DFT results

Within PET-OMat-S (machine-learned potential), Y4Hf2As5P in Cm is found to have a unit-cell volume of 539.8 Å³, a number of formula units Z of 2 and a volume per atom of 22.49 Å³.
Cs₂Li₃Lu₉O₁₆ in P3̄m1 was studied in DFT-r2SCAN, where its unit-cell volume (Z = 1) equals 467.7 Å³.